| Crystal | Symmetry | Case | Theory | Remark | Result |
|---|---|---|---|---|---|
| Sc7In3N2 | I4/mmm | (001) surface | r²SCAN | - | electron work function 3.62 eV |
| orthorhombic BeSiAsP | I2_12_12_1 | Cr incorporated on the Be sublattice, at the chemical potential limit most favorable to the defect | r²SCAN with HSE06 band edges | - | formation energy (EF = Eg/2) 1.48 eV |
| cuprite Cu2O | - | H interstitial complexed with Cl incorporated on the O sublattice | r²SCAN | - | binding energy ((Cl_O–H_i)¹⁺ formed from Cl_O¹⁺ + H_i⁰, > 0 is attractive) 1.00 eV; binding energy ((Cl_O–H_i)⁰ formed from Cl_O⁰ + H_i⁰, > 0 is attractive) 1.14 eV |
| monoclinic MgIn4Se7 | C2 | - | HSEsol | - | volume 28.1 Å3/atom |
| triclinic Co4Ni7Ir | P-1 | - | r²SCAN | metallic, and in good metals electrons carry most of the heat | ratio of bulk to shear moduli (K/G) 2.08; P-wave velocity VP 5.95 km/s; shear wave velocity 3.22 km/s; Debye velocity 3.59 km/s; TD 481 K; lower limit of lattice thermal conductivity 1.4 W/mK |
| orthorhombic Sr2GdCu2GaO7 | Ima2 | - | r²SCAN | - | nearest-neighbour Ga–O distance 1.83 Å; nearest-neighbour Cu–O distance 1.93 Å; nearest-neighbour Gd–O distance 2.40 Å; nearest-neighbour Sr–O distance 2.46 Å |
| orthorhombic TiFeO3 | Amm2 | - | GGA-PBEsol | - | lowest optical-branch frequency at the BZ center (negative for an imaginary mode) 101.0 cm^-1 |
| melt-quenched amorphous Ni56Cu22Al5B17 (at.%) | - | - | r²SCAN | a learned potential made the glass | mass density ρm 8.156 g/cm3; CN_avg 11.897; average bond length 2.417 Å; energy of formation -0.080 eV atom⁻¹ |
| Ge3Si | C2/m | +1.5% uniaxial strain along [100], other dimensions held | r²SCAN | - | computed min. direct gap 0.781 eV |
| monoclinic EuAl3(BO3)4 | C2 | - | r²SCAN | without LO-TO splitting | highest-frequency Γ mode without LO–TO splitting 1373 cm^-1 |
| orthorhombic CdSiPBi | I2_12_12_1 | uniaxial strain ∥ [010]: -1.2% | r²SCAN | - | lattice constant a 5.895 Å; cell parameter along the b axis 6.180 Å; cell length c 11.68 Å; mass per unit volume 5.936 g/cm3; mean NN distance 2.471 Å; smallest first-neighbour distance of cadmium 2.630 Å |
| ErSb on Ge(110) | - | - | r²SCAN with HSE06 band edges | this method failed its lab check; 4f levels left out | ΦBn 0.58 eV; ΦBp 0.07 eV |
| tetragonal Ti2CuGa2 | P4/mbm | - | r²SCAN | - | mean interband ε″ (800–2500 nm) 32 |
| orthorhombic Ba2MnAlS5 | Cmc2_1 | - | r²SCAN+rVV10 | has imaginary modes; without LO-TO splitting | highest-frequency Γ mode without LO–TO splitting 495 cm^-1 |
| I-42d MgSiAs2 (110) covered by I-42d AgGaS2 (110) | - | - | HSE | not checked against measurements | valence band discontinuity ΔEv (positive if higher in AgGaS2) -0.76 eV; conduction band discontinuity ΔEc (positive if higher in AgGaS2) -0.23 eV |
| tetragonal TiAgAu | I4mm | - | r²SCAN | - | electronic density of states near the Fermi level (within about 0.2 eV) 0.463 states/eV per atom; mean Fermi speed 3.520 10⁵ m/s; spin polarisation near the Fermi level 40.65 %; highest spin moment of any atom 0.580 Bohr magnetons |
| monoclinic ZrO2 | P2_1/c | N incorporated on the O sublattice complexed with Al incorporated on the Zr sublattice | r²SCAN | - | metastable transition level ε(2+/1+) measured from the VBM 1.81 eV; metastable transition level ε(1-/2-) measured from the VBM 1.56 eV |
| Fd-3m MgAl2O4(100) on Fm-3m CrN(100) | - | - | r²SCAN+rVV10 with HSE06 band edges | - | valence band discontinuity ΔEv (positive if higher in MgAl2O4) -2.91 eV; conduction band discontinuity ΔEc (positive if higher in MgAl2O4) 2.74 eV |
| cubic MnCo3 | Fm-3m | - | r²SCAN | - | modulus of rigidity (G) 103 GPa; elastic modulus 260 GPa |
| Ca2LaPd2 | P21/m | - | r²SCAN | - | lanthanum electric field gradient (Vzz) 13.0 ×10²¹ V/m²; quadrupole asymmetry parameter for lanthanum 0.23; modulus of the lanthanum nuclear quadrupole coupling e²Qq/h 64.6 MHz; max. NQR freq. (La) 13.8 MHz |
| NiV2O4(SeO3)2 | P-1 | - | r²SCAN+U | - | hole effective mass at 12° from the b axis 1.1 m_0; hole effective mass at 12° from [10−1] 2.2 m_0; hole effective mass at 17° from [101] 6.1 m_0 |
| cubic SrScAl4 | F-43m | - | r²SCAN | - | absorptive part of the interband relative permittivity at 0.5 eV 89; absorptive part of the interband relative permittivity at 0.75 eV 47; absorptive part of the interband relative permittivity at 1 eV 24; absorptive part of the interband relative permittivity at 1.25 eV 22; absorptive part of the interband relative permittivity at 1.5 eV 19; absorptive part of the interband relative permittivity at 2 eV 31 |
| cubic PdCuAuIn | F-43m | - | r²SCAN | - | volume-specific absorption cross-section σ_abs/V of a small sphere in H₂O (400–700 nm) 37 μm²/μm³; volume-specific absorption cross-section σ_abs/V of a small sphere in H₂O (700–1350 nm) 0.96 μm²/μm³ |
| C19H16O2 | P-1 | - | r²SCAN+rVV10 | - | me* (DOS) 7.0 m_0; effective density of states in the conduction band at room temperature 4.6e+20 cm^-3; energy of the next conduction band above the lowest one 0.04 eV; effective mass of holes 7.6 m_0; hole DOS effective mass 6.9 m_0; Nv at room temperature 4.5e+20 cm^-3 |